Simulation summary

[DFT (r2SCAN)] Ti-Co-Ni compound Ti₂CoNi [P4/mmm, no. 123]: wavelength of the dip in reflectivity = 630 nm, minimum reflectance of the dip = 39 %
[r2SCAN+rVV10] CaLa₂N (calcium lanthanum nitride) [R3m, no. 160]: wavelength of the dip in reflectivity = 410 nm, minimum reflectance of the dip = 19 %
[DFT (r2SCAN)] Ag-In-Ga compound Ag₂InGa₂ [C2/m, no. 12]: wavelength of the dip in reflectivity = 740 nm, minimum reflectance of the dip = 71 %
[DFT (r2SCAN)] HfTaCAs [P6₃mc, no. 186]: wavelength of the dip in reflectivity = 440 nm, minimum reflectance of the dip = 39 %
[DFT (r2SCAN)] TiTaAlC [P-6m2]: wavelength of the dip in reflectivity = 540 nm, minimum reflectance of the dip = 41 %
[DFT (r2SCAN)] Sc-Ni compound Sc₂Ni [P-62m, no. 189]: wavelength of the dip in reflectivity = 490 nm, minimum reflectance of the dip = 43 %
[DFT (r2SCAN)] ThCr2Si2-type LaNi₂As₂: wavelength of the dip in reflectivity = 550 nm, minimum reflectance of the dip = 39 %
[DFT (r2SCAN)] SrPuGe (strontium plutonium germanide) [P4/nmm, no. 129]: wavelength of the dip in reflectivity = 690 nm, minimum reflectance of the dip = 33 %
[DFT (r2SCAN)] AcCu₂GeSi [I4mm, no. 107]: wavelength of the dip in reflectivity = 390 nm, minimum reflectance of the dip = 45 %
[DFT (r2SCAN)] Ta5W [Cmmm]: wavelength of the dip in reflectivity = 580 nm, minimum reflectance of the dip = 43 %
[DFT (r2SCAN)] Ca5Pt2Ge [I4/mcm]: wavelength of the dip in reflectivity = 500 nm, minimum reflectance of the dip = 44 %
[DFT (r2SCAN)] BaSrAg₂O₄ (barium strontium silver oxide) [I4/mmm, no. 139]: wavelength of the dip in reflectivity = 480 nm, minimum reflectance of the dip = 10 %